With PBEsol, we obtain for Al5P3As2 (R3m) a volume of the conventional unit cell (hexagonal axes) of 642.5 Å³ and a number of formula units Z of 3.